DFT results

ZrCu2Ga2 (I4/mmm) by r2SCAN -> bulk modulus 131 GPa
Ni8ZnP2 (P-1) by r2SCAN -> bulk modulus 201 GPa